crystal	space group	method	result
LiTi3Ga4	P-4m2	r2SCAN meta-GGA	magnetic moment 2.73 μB/formula unit
MgRhSn2	Pnma	r2SCAN meta-GGA	magnetic moment 0.00 μB per formula unit